Calculated properties

When Pd4AuBi [C2/m] is calculated with r²SCAN, the net magnetic moment is 0.00 μB per atom.
We ran r²SCAN on α-Al3Ce and found that its net magnetic moment is 0.00 μB per atom.
When ScPo [P63/mmc] is calculated with r²SCAN, the net magnetic moment is 0.00 μB per atom.
When Co2SrGe2 [I4/mmm, No. 139] is calculated with LDA, the net magnetic moment is 0.00 μB per atom.